Computed values

orthorhombic CaRuAl₂ in Cmcm | r2SCANh | volume of the conventional unit cell: 319.2 Å³ | number of atoms in the cell: 16
KCuSe in P-6m2 | HSE06 | cell volume V: 74.13 Å³ | number of atoms in the cell: 3 | volume per atom: 24.71 Å³
tetragonal Rh₄Al in I4/m | PET-OMAD-S (machine-learned potential) | conventional cell volume: 134.6 Å³ | number of atoms in the cell: 10 | volume per atom: 13.46 Å³
tetragonal SnF₄ in I4/mmm | PET-MAD (a learned potential that was trained on r2SCAN), at its own relaxed structure and not DFT's | volume of the unit cell (Z = 2): 132.4 Å³
orthorhombic NbPd in Pmma | PET-OMat-S (machine-learned potential) | unit-cell volume (4 atoms): 66.10 Å³
trigonal HfWSe₄ in P3̄m1 | rVV10 | volume of the conventional unit cell (Z = 2): 280.9 Å³ | volume per atom: 23.41 Å³
body-centered cubic Nb | PBE | volume of the conventional unit cell (2 atoms): 36.23 Å³
orthorhombic LaGaOS₂ in Pca2₁ | PBEsol | unit cell volume (Z = 4): 389.9 Å³
monoclinic Ba₃Pd₂Ag₄ in C2/m | r²SCAN | unit-cell volume (Z = 2): 509.0 Å³
trigonal AlBNP in P3m1 | PBE | unit cell volume: 46.55 Å³ | number of atoms in the cell: 4
hexagonal Ti₆RuTe₂ in P6̄2m | r²SCAN | cell volume (9 atoms): 160.3 Å³ | volume per atom: 17.81 Å³
Li2O in Fm-3m | LDA | cell volume (Z = 4): 91.09 Å³